Computed values

| compound | space group | system | functional | remark | total spin magnetic moment of the cell [μB] | maximum local spin moment [μB] |
|---|---|---|---|---|---|---|
| Ca6Si2O | P21/c, monoclinic | Ti_Ca defect (site 1 of 3), sublattice concentration 1/24 | PBEsol | doubtful: the moment doesn't fit the electron count, so bands are partly filled on this k-mesh | 1.771 | 0.830 |
| EuHBr | P4/nmm, tetragonal | S_Br defect, sublattice concentration 1/8 | PBEsol | - | 55 | 6.685 |
| Ba2P7I | P21/m, monoclinic | Se_P defect (site 5 of 5), sublattice concentration 1/28 | TASK | - | 1 | 0.187 |
| Cd3Zn4S4Se3 | R3m, rhombohedral | neutral v_Cd defect (site 3 of 3), 42-atom supercell | r²SCAN+D4 | doubtful: the moment doesn't fit the electron count, so bands are partly filled on this k-mesh | 0.750 | 0.125 |
| H4CoO2Br2 | C2/m, monoclinic | I_Br defect, sublattice concentration 1/6 | r2SCAN | - | 9 | 2.569 |
| MgO2 | Pa-3, cubic | Y_Mg defect, sublattice concentration 1/16 | mBJ | - | 1 | 0.119 |
| alpha-SrSiO3 | C2/c | Sb substituting for Si (site 2 of 2), 1 in 6 | LDA | - | 1 | 0.240 |
| Sr3Bi2 | R-3c | Se substituting for Bi, 1 in 12 | r2SCAN | doubtful: the moment doesn't fit the electron count, so bands are partly filled on this k-mesh | 0.778 | 0.030 |